AgHg2InSe3S [Cm]; DFT-PBEsol; volume of the conventional unit cell: 433.9 Å³; number of atoms in the cell: 16
SnO2 [C2/m]; MACE-MPA-0 (machine-learned potential); volume of the conventional unit cell: 347.1 Å³; number of atoms in the cell: 24
YPd3Au2 [Cmmm]; DFT-PBEsol; volume of the conventional unit cell (Z = 2): 218.9 Å³
MnPdNi4 [P-1]; SevenNet-l3i5 (machine-learned potential); volume of the conventional unit cell (6 atoms): 71.09 Å³; volume per atom: 11.85 Å³
La2Ni4AuSb3 [P-4m2]; DFT-r2SCAN; volume of the conventional unit cell (10 atoms): 197.6 Å³
Mo5W4Al [P4/mmm]; DFT (LDA); volume of the conventional unit cell: 152.0 Å³; number of formula units Z: 1
body-centered cubic Pt; revPBE; volume of the conventional unit cell: 31.98 Å³; number of atoms in the cell: 2
K3ClBr2 [P-3m1]; vdW-DF3-opt2; volume of the conventional unit cell (6 atoms): 198.9 Å³